First-principles data

PET-MAD-S 1.6+D3(BJ) (machine-learned potential) predicts that Ga4SeS3 [P3m1] has a cell volume of 176.9 Å³, a number of formula units Z of 1 and a volume per atom of 22.11 Å³.
r2SCAN+rVV10 predicts that Rb₄CuAgAs₂ [C2/m] has a cell volume (16 atoms) of 497.6 Å³ and a volume per atom of 31.10 Å³.
r2SCAN+rVV10 predicts that Li2TlI2Br [P-4m2] has a cell volume (Z = 1) of 186.1 Å³.
SCAN+rVV10 predicts that tetragonal SiS₂ has a cell volume (12 atoms) of 259.2 Å³ and a volume per atom of 21.60 Å³.
r2SCAN predicts that KTlIn₂F₄ [Pm] has a cell volume of 158.4 Å³ and a number of atoms in the cell of 8.
rSCAN predicts that GaBP2 [P-4m2] has a cell volume (4 atoms) of 62.41 Å³.
MACE-MPA-0 (machine-learned potential) gives Ti₆Rh₂MnCo₃ [I4mm] a cell volume (Z = 2) of 329.2 Å³.
LDA gives Ir₂Au₂Ga₃Al₃ [Pm] a cell volume of 161.0 Å³ and a number of atoms in the cell of 10.
r2SCAN predicts that Hf₄CoP [P4/mcc] has a cell volume of 213.8 Å³ and a number of atoms in the cell of 12.
PBEsol gives ZnScSe₂ [R3̄m] a cell volume (hexagonal axes, 12 atoms) of 236.5 Å³.
r2SCAN predicts that Zr₃InH [Pm3̄m] has a cell volume (5 atoms) of 90.05 Å³.
r2SCAN gives Ba₂SrAl₂N₄ [P2₁/c] a cell volume (Z = 8) of 1223 Å³.
OFR2 gives Ru₆GeSi₂ [P6̄2m] a cell volume (9 atoms) of 122.4 Å³ and a volume per atom of 13.60 Å³.
PBEsol predicts that MgZnAl₄Se₈ [R3m] has a cell volume (hexagonal axes) of 910.3 Å³, a number of formula units Z of 3 and a volume per atom of 21.67 Å³.
r2SCAN gives TiWCo₉Cu [R3m] (remark: doubtful) a cell volume (hexagonal axes, 36 atoms) of 408.4 Å³.
r2SCAN gives HfSiS [P4/nmm] a cell volume (6 atoms) of 99.78 Å³.